First-principles data

Compound, Space group, Case, Theory, Remark, Result
"Pb3O4 (lead(II,IV) oxide)", "Pbam, orthorhombic", -, r2SCAN, -, lattice thermal conductivity along a at 300 K by the Boltzmann equation in r2SCAN 1.55 W/(m K); lattice thermal conductivity along b at 300 K by the Boltzmann equation in r2SCAN 1.19 W/(m K); lattice thermal conductivity along c at 300 K by the Boltzmann equation in r2SCAN 3.04 W/(m K); free path beyond which half of the heat is carried at 300 K by the Boltzmann equation in r2SCAN 6.1 nm; mean lattice thermal conductivity with one isotope of each element at 300 K by the Boltzmann equation in r2SCAN 1.93 W/(m K); share of the heat-carrying phonons' scattering that is by four-phonon collisions at 300 K by the Boltzmann equation in r2SCAN 17.1 %
Zn2GaCr3Se8, "R-3m, rhombohedral", -, HSE06, -, calculated least direct gap 1.23 eV
amorphous Si3B2 (mass density 1.956 g cm⁻³), -, -, r2SCAN+rVV10, a learned potential made the glass, harmonic heat capacity (100 K) 0.305 J/(g K); harmonic heat capacity (150 K) 0.501 J/(g K); harmonic heat capacity (200 K) 0.655 J/(g K); harmonic heat capacity (250 K) 0.769 J/(g K); harmonic heat capacity (300 K) 0.854 J/(g K); harmonic heat capacity (400 K) 0.965 J/(g K)
Ca2Sc2Si2O, "I4/mmm, tetragonal", -, SevenNet-l3i5 (machine-learned potential), -, elastic constant C44 30.63 GPa; Poisson's ratio (Hill average) 0.286; longitudinal speed of sound in a polycrystal 6.495 km/s; transverse speed of sound in a polycrystal 3.556 km/s; elastic Debye temperature 432.0 K
YZnSn2, "P4/nmm, tetragonal", under biaxial strain of +0.5% in the (001) plane, r2SCAN, -, strain normal to the (001) plane -0.484 %
LaCo6Ge6, "P6/mmm, hexagonal", -, r2SCAN, -, colour CIELAB (L*) 76; colour CIELAB (a*) 0.00; colour CIELAB (b*) 4; colour CIELAB (C*) 4
RbSb4F13, "I4/m, tetragonal", -, r2SCAN+rVV10, -, "electrons per atom (filled shells, F 2p) 5.6; band centre from the valence band top (filled shells, F 2p) -2.75 eV"
amorphous LaNbOx (La:Nb = 52:48), -, -, r2SCAN with HSE06's shift, a learned potential made the glass, calculated Tauc gap 4.628 eV; refractive index at 633 nm 2.088